formula  symmetry  system  theory  E_surf [J/m^2]
K₂NdP₂S₇(103̄) surface  P2₁/c  terminated by a half layer of S over a half layer of K₄S₈, a half layer of S and P  r2SCAN+rVV10  0.28